Simulation summary

With Boltzmann equation in r2SCAN+rVV10, we obtain for orthorhombic Br2 F1 Sc1 [Immm, #71] (temperature: 300) an average lattice thermal conductivity at 300 K from the Boltzmann transport equation with r2SCAN of 6.18 W/m-K, a lattice thermal conductivity along the least conductive direction at 300 K (BTE, r2SCAN) of 0.88 W/m-K, a κL,max/κL,min (r2SCAN+vdW, 300 K) of 10.7, a mode-averaged phonon linewidth normalized by frequency at 300 K in r2SCAN with van der Waals corrections of 2.8 % and an off-diagonal fraction κOD/κL at 300 K (BTE, r2SCAN) of 2.00 %.

With r2SCAN, we obtain for tetragonal As2 Fe1 Ir1 Rb1 [I-4m2, #119] an electric field gradient (EFG) Vzz at rubidium nuclei of -4.07 ×10²¹ V/m², an asymmetry parameter of the electric field gradient at Rb of 0.02, a magnitude of e²qQ/h at the Rb site of 13.1 MHz, a maximum rubidium nuclear quadrupole resonance (NQR) frequency of 6.57 MHz and an asymmetry parameter of the electric field gradient at Fe of 0.06.

Calculations on orthorhombic Ge2 Y1 Zn4 [Cmc21, #36] with r2SCAN yield a cell volume per atom of 18.5 Å^3/atom.

With r2SCAN, we obtain for trigonal Al2 Ga1 In3 N6 [P3m1, #156] (-1.2% (0001) biaxial strain) a lowest q = 0 optical phonon frequency ν_opt (minus sign if imaginary) of 53.09 cm⁻¹.

Calculations on TiOF2 [C2221] with r2SCAN yield a number of electrons in occupied 3d states per Ti atom of 1.8, an occupied Ti 3d band centre relative to the VBM of -2.88 eV, a number of electrons in occupied 2p states per O atom of 4.7, an occupied O 2p band centre relative to the VBM of -1.36 eV, a number of electrons in occupied 2p states per F atom of 5.6 and an occupied F 2p band centre relative to the VBM of -2.89 eV.

With r2SCAN, we obtain for monoclinic Mn1 Ni2 Se4 [C2/m, #12] an average Bader charge of Ni of 0.57 e, an average Bader charge of Mn of 1.12 e and an average Bader charge of Se of -0.57 e.

Calculations on orthorhombic In6 Mn6 Sc1 [Immm, #71] with r2SCAN yield an electric field gradient (EFG) Vzz at scandium nuclei of -0.55 ×10²¹ V/m², an asymmetry parameter of the electric field gradient at Sc of 0.01, a magnitude of e²qQ/h at the Sc site of 2.91 MHz and a maximum scandium nuclear quadrupole resonance (NQR) frequency of 0.623 MHz.

Calculations on monoclinic Ag1 Ca1 Sn2 Te4 [P2/m, #10] with r2SCAN+rVV10 yield an average Bader charge of Ag of 0.24 e, an average Bader charge of Ca of 1.43 e, an average Bader charge of Sn of 0.76 e and an average Bader charge of Te of -0.80 e.

Calculations on the monoclinic As2Se3(010)/monoclinic HfO2(10-1) interface with r2SCAN+rVV10 yield a separation work of 0.470 J m-2, a shortest film–substrate distance of 1.78 Å and a dipole potential step across the interface of 0.112 eV.

Calculations on interstitial H in monoclinic Cl3 Nb1 Se1 [P2/c, #13] with r2SCAN+rVV10 with HSE06 band edges yield a number of unpaired spins in charge state +1 of 0.00, a number of unpaired spins in charge state 0 of 1 and a number of unpaired spins in charge state -1 of 0.00.

With r2SCAN+rVV10, we obtain for R-3c NaNO3(10-14) on Fm-3m SrO(100) a separation work of 0.341 J m-2, a shortest film–substrate distance of 2.43 Å and a dipole potential step across the interface of 0.0654 eV.

With r2SCAN, we obtain for Ca6PdIn5 [Immm] a density of states at the Fermi level of 0.52 per eV per atom.